Calculations on Sr2PtZn in Amm2 with PET-MAD-S 1.6 (machine-learned potential) yield a unit cell volume of 225.0 Å³, a number of atoms in the cell of 8 and a volume per atom of 28.12 Å³.
With PET-OMat-S (machine-learned potential), we obtain for Ga2TeSe in R-3m a volume of the unit cell (hexagonal axes, 12 atoms) of 285.1 Å³.